Computed values

Crystal; Symmetry; Case; Functional; Result
Sb2SeO6; Ccce, orthorhombic; -; SCAN; "hole effective mass (harmonic mean over directions) 1.334 m₀; median optical excitation energy 6.175 eV"
Sr2CaMg3; P4/mmm, tetragonal; -; r2SCAN; "ħω_p 4.81 eV; root mean square (RMS) electron velocity on the Fermi surface 5.99 ×10⁵ m/s; ρλ 13.9 ×10⁻¹⁶ Ω m²; minimum plasma frequency 4.71 eV; largest principal value of ωp 4.85 eV; ρ0λ along the best axis 13.7 ×10⁻¹⁶ Ω m²"
KSiO2H; Cmcm, orthorhombic; lattice parameters set to KCO2H values; PBEsol; theoretical Eg (direct) 1.662 eV
CaCoIn6; P4/mmm, tetragonal; -; r2SCAN; ρλ product along the least favorable axis 21.6 ×10⁻¹⁶ Ω m²